First-principles data

| Crystal | Space group | Functional | Result |
|---|---|---|---|
| C₄H₁₈CaCl₂O₈ | No. 15 | r²SCAN+rVV10 | electric field gradient V_zz at Ca -1.11 ×10²¹ V/m²; electric field gradient asymmetry η at the calcium nucleus 0.75; magnitude of C_Q(Ca) 1.09 MHz; highest ν_NQR(Ca) 0.220 MHz; electric field gradient V_zz at Cl -1.71 ×10²¹ V/m²; electric field gradient asymmetry η at the chlorine nucleus 0.97 |
| SrPdZnSi₂ | No. 119 | r2SCAN | electric field gradient V_zz at Sr 1.00 ×10²¹ V/m²; electric field gradient asymmetry η at the strontium nucleus 0.00; magnitude of C_Q(Sr) 7.40 MHz; highest ν_NQR(Sr) 1.23 MHz; electric field gradient V_zz at Pd -0.87 ×10²¹ V/m²; electric field gradient asymmetry η at the palladium nucleus 0.00 |